{"compound": "chalcopyrite CuInS2", "space_group": "I-42d", "method": "PET-OMAD-S (machine-learned potential)", "volume of the unit cell (Z = 4) [Å³]": 332.3}
{"compound": "NbAl", "space_group": "Pnma, no. 62", "method": "DFT-HSE06", "unit cell volume (8 atoms) [Å³]": 133.0, "volume per atom [Å³]": 16.63}
{"compound": "Co2Ag3Al3", "space_group": "P4/mmm, no. 123", "method": "DFT-r2SCAN", "remark": "doubtful", "unit cell volume [Å³]": 115.6, "number of formula units Z": 1}
{"compound": "Lu2Cu2S2TeSe", "space_group": "Cm, no. 8", "method": "DFT-PBEsol", "volume of the conventional unit cell [Å³]": 342.2, "number of atoms in the cell": 16, "volume per atom [Å³]": 21.39}
{"compound": "Ge4S5Te3", "space_group": "P3m1, no. 156", "method": "rev-vdW-DF2", "unit cell volume (12 atoms) [Å³]": 271.0}
{"compound": "PuS", "space_group": "Pm-3m", "method": "DFT-r2SCAN", "cell volume V [Å³]": 41.38, "number of atoms in the cell": 2, "volume per atom [Å³]": 20.69}
{"compound": "BP", "space_group": "P6_3mc, no. 186", "method": "DFT-r2SCAN", "unit cell volume [Å³]": 140.0, "number of atoms in the cell": 12}
{"compound": "Sc4SiGeSe2", "space_group": "P2/m", "method": "MACE-MPA-0 (machine-learned potential)", "cell volume V [Å³]": 165.4, "number of formula units Z": 1}
{"compound": "InGaS2", "space_group": "P6_3mc, no. 186", "method": "r2SCAN+rVV10", "unit cell volume [Å³]": 191.2, "number of formula units Z": 2, "volume per atom [Å³]": 23.90}
{"compound": "In4SnO8", "space_group": "C2/m", "method": "SevenNet-l3i5 (machine-learned potential)", "conventional cell volume (Z = 2) [Å³]": 391.5, "volume per atom [Å³]": 15.06}
{"compound": "CsCuNpTe3", "space_group": "Cmcm, no. 63", "method": "r2SCAN+rVV10", "unit cell volume [Å³]": 828.5, "number of formula units Z": 4}
{"compound": "Bi2IrO6", "space_group": "R3", "method": "DFT-r2SCAN", "cell volume V (hexagonal axes, 27 atoms) [Å³]": 405.0}